When FePd2 (space group I4/mmm) is calculated with r²SCAN, the volume of the conventional unit cell is 84.96 Å³ and the number of atoms in the cell is 6.
We ran r2SCAN-L on Cd4SeSPo2 (space group I-4) and found that its unit cell volume (16 atoms) is 522.4 Å³ and its volume per atom is 32.65 Å³.
When KNa2AgO2 (space group Pnnm) is calculated with r²SCAN, the unit cell volume is 215.4 Å³ and the number of atoms in the cell is 12.
We ran SG4 on BeCs4As2 (space group #166) and found that its conventional cell volume (hexagonal axes, 21 atoms) is 872.5 Å³.
When Ru2TiO7 (space group #14) is calculated with r2SCAN+rVV10, the unit cell volume (Z = 8) is 834.4 Å³.
When Nb4CN3 (space group #221) is calculated with r²SCAN, the unit-cell volume (Z = 1) is 86.80 Å³.
We ran r²SCAN on Lu2Ba2O5 (space group #46) and found that its cell volume V is 640.4 Å³ and its number of formula units Z is 4.
We ran PET-OMAD-S (machine-learned potential) on PtTa4 (space group #69) and found that its volume of the unit cell is 341.1 Å³ and its number of formula units Z is 4.